DFT (r2SCAN) gives UCaF6 in P-6, No. 174 a calculated energy gap of 1.09 eV. r2SCAN+rVV10 gives NH4NbCl3 in P2_1/m, No. 11 a mass density of 2.83 g/cc, an energy above the convex hull of competing phases of 88 meV per atom and a cohesion energy of 3.67 eV/atom.